Calculated properties

Formula	Symmetry	Method	Result
InAlSb2	Pmn2_1, no. 31	vdW-DF3-opt2	unit cell volume 259.0 Å³; number of formula units Z 2
δ-HfN	-	DFT (PBEsol)	unit cell volume (8 atoms) 90.97 Å³
AlGeTe	R-3m, no. 166	optB88-vdW	cell volume (hexagonal axes, 18 atoms) 519.8 Å³
Li7CuF9	P1, no. 1	r2SCAN meta-GGA	volume of the conventional unit cell 152.3 Å³; number of atoms in the cell 17
Fe2ReO6	P4_2/mnm, no. 136	r2SCAN meta-GGA	volume of the unit cell (Z = 2) 189.0 Å³; volume per atom 10.50 Å³
BaCo2O3	Cmmm, no. 65	DFT (PBEsol)	conventional cell volume (12 atoms) 171.0 Å³
Hf2Si2TeSe	P4mm	r²SCAN+rVV10	cell volume V 121.0 Å³; number of formula units Z 1
Ti2GaSi	Pmc2_1, no. 26	SevenNet-l3i5 (machine-learned potential)	cell volume V (Z = 2) 126.8 Å³; volume per atom 15.86 Å³